Formula, Method, Remark, Result
K(110) on Ta-ended TaB2(0001) (aluminium diboride structure), r2SCAN+rVV10, -, work of separation 1.19 J/m²; work of adhesion (at most twice the metal's surface energy) 0.26 J/m²; contact angle 0 degrees; spacing 3.19 Å
"BeO(10-10)/RbCaF3(100), coincidence cell 2", r2SCAN+rVV10, -, work of separation 1.28 J/m²; shortest distance across 1.64 Å; interface dipole 2.33 eV
hexagonal MoS2(0001)/GaAs(110), r2SCAN+rVV10, -, work of separation 0.26 J/m²; shortest distance across 3.42 Å; interface dipole 0.15 eV
AlSb(110)/IrAs3(110), r2SCAN+rVV10, -, work of separation 1.69 J/m²; shortest distance across 2.50 Å; interface dipole 0.238 eV
Pnma MoO3(100) on Cmce Ta3I7(001), r2SCAN+rVV10, -, work of separation 0.15 J/m²; shortest distance across 3.30 Å; interface dipole 1.45 eV
V3Si(110)/cubic CdS(110), r2SCAN+rVV10, this method failed a lab check: work of separation, work of separation 2.67 J/m²
Sb(0001) deposited on ZrO2(100) (polar orthorhombic hafnia type), r2SCAN+rVV10, this method failed a lab check: a work of adhesion's change between two substrates, work of separation 0.370 J/m²; work of adhesion (at most twice the metal's surface energy) 0.369 J/m²; contact angle 76.8 degrees
"P6/mmm YB2(11-20) on P-6m2 WN(10-10), fit 4", r2SCAN+rVV10, -, work of separation 1.95 J/m²; shortest distance across 1.62 Å; contact potential -2.03 eV
ZnAl2Se4(001)/Er2O2Se(01-11), r2SCAN+rVV10, -, work of separation 0.85 J/m²; shortest distance across 1.74 Å; interface dipole 0.97 eV
Ia-3 Pr2O3(110) on Fd-3m Ge(110), r2SCAN+rVV10, -, work of separation 1.51 J/m²; shortest distance across 1.87 Å; interface dipole -2.73 eV
SmRh(100)/KBr(100), r2SCAN+rVV10, this method failed a lab check: work of separation, work of separation 0.670 J/m²
"Pm-3m Ni3Si(110) on Pnma TiSi(001), fit 4", r2SCAN+rVV10, -, work of separation 4.13 J/m²; shortest distance across 2.15 Å; contact potential 0.307 eV